| Crystal | Space group | System | Functional | Result |
|---|---|---|---|---|
| MgIrH2 (magnesium iridium hydride) | P4/mmm | - | DFT (PBEsol) | formation energy -0.28 eV/atom |
| Zn3MnFe8O16 | P-4m2 | at 600 K | r2SCAN+U | lattice thermal conductivity 8.2 W/(m K); isotopically pure lattice thermal conductivity 8.3 W/(m K); lattice thermal conductivity in 100 nm grains 4.9 W/(m K); lattice thermal diffusivity 2.3 mm²/s; isochoric heat capacity 3.57 MJ/(m³ K); heat capacity weighted anharmonic linewidth percent of frequency 4.4 |
| SrRh2Sb2 (strontium rhodium antimonide) | I4/mmm | - | r2SCAN meta-GGA | sizes of spin moments (with spin-orbit coupling, Rh) 0.34 μB; net spin moment (with spin-orbit coupling) 0.81 μB per formula unit |
| Ce2CuRuSi2 | P-4m2 | +1.5% biaxial strain in the (001) plane | PBEsol+SOC | density of states within about 0.2 eV of the Fermi level 2.292 states/eV per atom; largest spin moment on one atom 0.471 μB; largest orbital moment on one atom, in size 0.285 μB |
| trigonal BaMg2As2(10-11) deposited on orthorhombic BaH2(011) | - | - | r2SCAN+rVV10 with HSE06 band edges | valence offset (film less substrate) 1.90 eV; conduction offset (film less substrate) -0.409 eV |
| Au2SnF8 (gold tin fluoride) | P-1 | - | r2SCAN+rVV10 | formation energy -1.76 eV/atom |
| MgCd3Se4 (magnesium cadmium selenide) | P-43m | (110) facet | HSE06, as a correction to r2SCAN+rVV10 | surface ionisation energy by HSE06 6.47 eV; surface electron affinity by HSE06 at the most stable face 4.35 eV |
| Rb2Sc2PaTe6 (rubidium scandium protactinium telluride) | C2/m | - | r2SCAN+rVV10 | energy above hull 3 meV/atom; cohesive energy 4.27 eV/atom; density 5.06 g/cm³; formation energy with spin-orbit coupling -1.352 eV/atom |